We ran SevenNet-l3i5 (machine-learned potential) on WMo5 (No. 65) and found that its conventional cell volume (Z = 2) is 191.8 Å³. When B8N7Sb (No. 42) is calculated with rev-vdW-DF2, the unit cell volume (Z = 4) is 669.5 Å³. We ran r2SCAN on LiBaAlSb2 (No. 119) and found that its conventional cell volume is 281.7 Å³ and its number of atoms in the cell is 10. When CsTiBr4 (No. 63) is calculated with r2SCAN+U+rVV10, the unit-cell volume (Z = 4) is 825.4 Å³. When Hf3Ru3BiP2 (No. 174) is calculated with PET-OMat-S (machine-learned potential), the volume of the unit cell (Z = 1) is 151.9 Å³ and the volume per atom is 16.88 Å³. When WAs2 (No. 12) is calculated with r2SCAN, the conventional cell volume is 204.1 Å³ and the number of atoms in the cell is 12. When monoclinic WO3 (No. 14) is calculated with MS2, the volume of the conventional unit cell (Z = 8) is 433.9 Å³. We ran r2SCAN+U on Rb3Mo2Cl9 (No. 164) and found that its unit cell volume (14 atoms) is 393.1 Å³. We ran r2SCAN on TaAsO5 (No. 129) and found that its cell volume V (Z = 2) is 178.6 Å³. When Rb2NaAs (P63/mmc) is calculated with r2SCAN, the conventional cell volume (8 atoms) is 287.5 Å³ and the volume per atom is 35.94 Å³. When ZrSiC2 (P-4m2) is calculated with PBEsol, the cell volume (4 atoms) is 52.49 Å³ and the volume per atom is 13.12 Å³. We ran PBE+U on Tl2Co2Ga2O9 (No. 55) and found that its volume of the unit cell is 371.7 Å³ and its number of formula units Z is 2. We ran r2SCAN on ThNbC2 (No. 62) and found that its cell volume V is 241.3 Å³ and its number of formula units Z is 4. When Ta3TiO8 (No. 121) is calculated with HSE06, the volume of the unit cell is 250.6 Å³ and the number of formula units Z is 2. We ran r2SCAN+rVV10 on grumiplucite (Bi2HgS4) (No. 12) and found that its cell volume is 709.5 Å³ and its number of atoms in the cell is 28. When FeAg2Cu (P4/mmm) is calculated with PET-OMat-S (machine-learned potential), the unit-cell volume (Z = 1) is 59.70 Å³.